Calculated properties

Co3MnS4 (P-43m) | r²SCAN | effective density of valence states at 300 K 6.2e+20 per cm³ | distance to the next valence band of its spin 0.00 eV | distance to the valence top of the other spin 0.25 eV
K2CuAl3Te6 (C2/c, no. 15), temperature: 300 | Boltzmann equation in PET-MAD, on a structure that the potential relaxed and DFT didn't | mean lattice thermal conductivity at 300 K by the Boltzmann equation in a learned potential 0.39 W/(m K) | lattice thermal conductivity in its best direction at 300 K by the Boltzmann equation in a learned potential 0.49 W/(m K) | lattice thermal conductivity in its worst direction at 300 K by the Boltzmann equation in a learned potential 0.25 W/(m K) | ratio of the best direction's lattice thermal conductivity to the worst's at 300 K by the Boltzmann equation in a learned potential 1.97 | mean lattice thermal conductivity with one isotope of each element at 300 K by the Boltzmann equation in a learned potential 0.39 W/(m K) | mean width of the phonons, as a share of their frequency, at 300 K by the Boltzmann equation in a learned potential 4.94 %
Sc6Ge2SiTe3 (C2/m, no. 12) | r²SCAN | electrons per atom (filled shells, Si 3p) 3.4 | band centre from the Fermi level (filled shells, Si 3p) -1.64 eV | electrons per atom (filled shells, Te 5s) 1.7 | band centre from the Fermi level (filled shells, Te 5s) -11.85 eV | electrons per atom (filled shells, Te 5p) 4.7 | band centre from the Fermi level (filled shells, Te 5p) -3.46 eV
Ba2Cu2S3 (C2/m, no. 12) | r2SCAN+rVV10 shifted to the HSE06 gap | theoretical onset above band gap 0.58 eV | onset of direct absorption at 10 per μm 2.67 eV | direct absorption at 589 nm 1.2 per μm | efficiency of an ideal solar cell 0.5 μm thick by direct absorption 14.3 %